Simulation summary

cubic CoAl2 [Fd-3m] was studied in r²SCAN, where its energy above hull equals 45 meV/atom, its cohesive energy equals 4.36 eV/atom, its states at Fermi level equals 0.50 per eV per atom, its unenhanced Sommerfeld coefficient equals 3.57 mJ/(mol K²) and its density equals 4.79 g/cm³.